Simulation summary

Formula & Symmetry & Functional & Result \\
\hline
RhRuMn6 & P4/mmm & r2SCAN+DMFT at 600 K with a fixed double counting & relative change in resistivity for a tenfold reduction in the assumed scattering rate 4 %; DMFT power factor in the paramagnetic state at 600 K 0.0 μW/(cm K²); electronic contribution to the thermal conductivity of the paramagnetic phase at 600 K (DMFT) 13.0 W/mK \\
In10CdCo5 & Pm & r2SCAN+DMFT at 600 K with a fixed double counting & relative change in resistivity for a tenfold reduction in the assumed scattering rate 48 % \\
η-Fe3W3C & - & r2SCAN+DMFT at 600 K with a fixed double counting & relative change in resistivity for a tenfold reduction in the assumed scattering rate 36 %; electronic contribution to the thermal conductivity of the paramagnetic phase at 600 K (DMFT) 17.3 W/mK \\